Computed values

[DFT (r2SCAN)] Ba₂BiTaO₆ (C2/m, monoclinic): low-frequency dielectric constant = 107.5